First-principles data

Formula; Symmetry; Method; Result
Ni2Pd3Ru4; #71; DFT-PBEsol; "volume of the conventional unit cell (18 atoms) 236.2 Å³; volume per atom 13.12 Å³"
AgIn3; #194; DFT-r2SCAN; conventional cell volume (Z = 2) 215.3 Å³
AgAt6Au2Li3; #157; DFT-r2SCAN; "cell volume 443.7 Å³; number of atoms in the cell 12"
Cl3CsK2; #71; PET-MAD-S 1.6 (machine-learned potential); "volume of the conventional unit cell 421.8 Å³; number of atoms in the cell 12"
CaAuAs; P63/mmc; DFT-r2SCAN; "unit cell volume 134.2 Å³; number of formula units Z 2"
Ca2MgPt4Si3; P-4m2; DFT-r2SCAN; "cell volume (Z = 1) 179.5 Å³; volume per atom 17.95 Å³"
B6CaIr12; #166; DFT-r2SCAN; unit cell volume (hexagonal axes, 57 atoms) 736.4 Å³
AgNa2Sn; #194; PET-OMAD-S (machine-learned potential); "volume of the conventional unit cell 204.1 Å³; number of formula units Z 2; volume per atom 25.51 Å³"
Hg2Mg3Se6Zn; #156; PET-MAD-S 1.6 (machine-learned potential); "unit cell volume 322.4 Å³; number of atoms in the cell 12"
BiSbO2Te2; Cmmm; DFT-r2SCAN; "volume of the unit cell (12 atoms) 286.3 Å³; volume per atom 23.86 Å³"
PtSi3Zr; #10; PET-OMat-S (machine-learned potential); "volume of the conventional unit cell (Z = 2) 168.0 Å³; volume per atom 16.80 Å³"
SSe3Si2; #5; DFT-PBEsol; "unit-cell volume 294.3 Å³; number of formula units Z 2; volume per atom 24.53 Å³"
Sn3P2Se6; P-3; DFT-r2SCAN; "unit cell volume 303.4 Å³; number of atoms in the cell 11; volume per atom 27.58 Å³"
Au6In; #123; DFT-HSE06; "volume of the unit cell 136.3 Å³; number of formula units Z 1"
As2CdSr2; #36; r2SCAN+rVV10; "unit cell volume 570.4 Å³; number of formula units Z 4; volume per atom 28.52 Å³"
Cl4KTl; #88; r2SCAN+rVV10; "unit cell volume 707.0 Å³; number of formula units Z 4; volume per atom 29.46 Å³"